Calculated properties

BaZnSe2 in I-42d by HSEsol => magnetic moment 0.00 μB/atom
Mn$_2$O$_3$ in R$\bar{3}$ by HSE06 => magnetic moment 0.00 μB/atom
Li$_3$Mg$_5$PbSb$_3$ in R3m by r²SCAN+rVV10 => magnetic moment 0.00 μB/atom
MnNi$_3$Ga in I4mm by r2SCAN => magnetic moment 0.96 μB/atom
SiH in Pnma by r2SCAN => magnetic moment 0.00 μB/atom
CuSi$_2$P$_3$ in Imm2 by HSE06+D3 => magnetic moment 0.00 μB/atom
NbFe6Ge6 in P6/mmm by PBE => magnetic moment 0.00 μB/atom
TaOF3 in P-1 by r²SCAN+rVV10 => magnetic moment 0.00 μB/atom
Mn3PbN in Pm-3m by r2SCAN => magnetic moment 0.75 μB/atom
Mn$_2$AsP in P$\bar{6}$m2 by r2SCAN => magnetic moment 0.00 μB/atom
HgTe in Pm-3m by r²SCAN+rVV10 => magnetic moment 0.00 μB/atom
LaY$_2$In$_3$ in P$\bar{3}$m1 by PBE => magnetic moment 0.00 μB/atom
elpasolite Cs$_2$NaYF$_6$ in Fm$\bar{3}$m by PBE0 => magnetic moment 0.00 μB/atom
Ru$_3$Rh$_3$Sn$_2$B in P$\bar{6}$2m by PBE => magnetic moment 0.00 μB/atom
NiPdS$_2$ in Pm by PBE => magnetic moment 0.00 μB/atom
HgSb2S4 in C2/m by r2SCAN => magnetic moment 0.00 μB/atom
RaSrI$_3$ in Cmc2$_1$ by r²SCAN+rVV10 => magnetic moment 0.00 μB/atom
Co$_2$AgSn in Fm$\bar{3}$m by PBEsol (remark: not the ground state) => magnetic moment 0.51 μB/atom
MgIr4 in I4/m by PBEsol => magnetic moment 0.00 μB/atom
LaNiGe3 in I4mm by LDA => magnetic moment 0.00 μB/atom
NbMnZn in P$\bar{6}$2m by r2SCAN => magnetic moment 0.71 μB/atom
InHf2SbO8 in P2 by r²SCANh => magnetic moment 0.00 μB/atom
LaSeF in P6$_3$/mmc by HSE06 => magnetic moment 0.00 μB/atom
RbFeO2 in Ama2 by r2SCAN => magnetic moment 0.00 μB/atom
LuFe$_2$Ga$_2$ in I4/mmm by r2SCAN (remark: the magnetic order is undecided) => magnetic moment 0.88 μB/atom
K4Ag(CO3)2F2 in Cmce by r2SCAN => magnetic moment 0.04 μB/atom
SmThN$_2$Br in P2/m by r2SCAN (remark: 4f moments left out) => magnetic moment 0.00 μB/atom
V$_3$B$_2$ in P4/mbm by r2SCAN => magnetic moment 0.00 μB/atom
anatase TiO2 in I41/amd by r2SCAN => magnetic moment 0.00 μB/atom
Y$_2$Pt in Pnma by r2SCAN => magnetic moment 0.00 μB/atom
CaCO$_3$ in P$\bar{6}$2c by optB86b-vdW => magnetic moment 0.00 μB/atom
NaH$_3$F$_4$ in R$\bar{3}$ by r²SCAN+rVV10 => magnetic moment 0.00 μB/atom